First-principles data

C6H9Cl3N2O5Sn in P-1 was studied in r²SCAN+rVV10 shifted to the HSE06 gap, where its refractive index at 589 nm in a direction 42° from the a axis equals 1.61, its real part of the refractive index at 589 nm with the electric field 41° off the b axis equals 1.67 and its refractive index at 589 nm at 28° to the c axis equals 1.76. Within r2SCAN, Nb2W in I4/mmm is found to have a Nb 4d partial density of states at the Fermi level per eV per Nb atom of 0.84 and a W 5d partial density of states at the Fermi level per eV per W atom of 0.84. Within r²SCAN+rVV10, a film of PtSe2(0001) [P-3m1] on GaAs(110) [F-43m] is found to have a minimum interfacial distance of 3.22 Å and an interfacial dipole energy of 0.26 eV. Ge1 Si1 Ta2 Y2 in P4mm was studied in r2SCAN, where its imaginary part of the interband dielectric function at 0.5 eV equals 24, its imaginary part of the interband dielectric function at 0.75 eV equals 21, its imaginary part of the interband dielectric function at 1 eV equals 17, its imaginary part of the interband dielectric function at 1.25 eV equals 16, its imaginary part of the interband dielectric function at 1.5 eV equals 17 and its imaginary part of the interband dielectric function at 2 eV equals 18. La2ScAlO6 in C2/m was studied in WC, where its heat of formation equals -3.61 eV/atom. Within r2SCAN, Ba2 Pd1 in Pnma is found to have an intraband plasma frequency of 2.12 eV, a r.m.s. Fermi speed of 2.85 ×10⁵ m/s, a ρ0 × λ of 34.4 ×10⁻¹⁶ Ω m², a smallest principal plasma frequency of 1.48 eV, a ħω_p (max) of 2.54 eV and a resistivity scaling figure of merit ρλ for the best axis of 26.5 ×10⁻¹⁶ Ω m². Within r2SCAN, Cu1 La1 Rh1 in Imma is found to have a La 5d partial density of states at the Fermi level per eV per La atom of 0.49, a La 4f partial density of states at the Fermi level per eV per La atom of 0.061, a Rh 4d partial density of states at the Fermi level per eV per Rh atom of 0.22 and a Cu 3d partial density of states at the Fermi level per eV per Cu atom of 0.082. Au1 La1 Si2 in Cmcm was studied in r2SCAN, where its L* equals 77, its a* coordinate in CIELAB color space equals 3, its b* value equals 3 and its CIE 1976 a,b chroma equals 4. A (10-1) slab of yttrium oxyorthogermanate in C2/c (top layer O, then O and Y) was studied in r2SCAN, where its calculated Eg,surf equals 4.55 eV. Sr6Zn2N in P21/c was studied in r2SCAN, where its main component Vzz of the EFG tensor at Zn equals 1.94 ×10²¹ V/m², its zinc electric field gradient (EFG) asymmetry parameter equals 0.61, its absolute value of the nuclear quadrupole coupling constant of zinc equals 5.72 MHz, its maximum zinc nuclear quadrupole resonance (NQR) frequency equals 1.62 MHz, its main component Vzz of the EFG tensor at N equals -0.57 ×10²¹ V/m² and its nitrogen electric field gradient (EFG) asymmetry parameter equals 0.23. Within r2SCAN, Co1 Ir1 Nb1 Zn1 in F-43m is found to have a critical temperature for antiferromagnetic order of 447 K, a molecular-field ordering temperature of 593 K, a spin wave (SW) bandwidth WSW of 429 meV and a highest magnon speed of 84 km s⁻¹. Ni2 Sn1 U2 in P4/mbm was studied in r2SCAN, where its U 6d partial density of states at the Fermi level per eV per U atom equals 0.46, its U 5f partial density of states at the Fermi level per eV per U atom equals 1.09, its Ni 3d partial density of states at the Fermi level per eV per Ni atom equals 0.22, its Sn 5s partial density of states at the Fermi level per eV per Sn atom equals 0.013 and its Sn 5p partial density of states at the Fermi level per eV per Sn atom equals 0.17.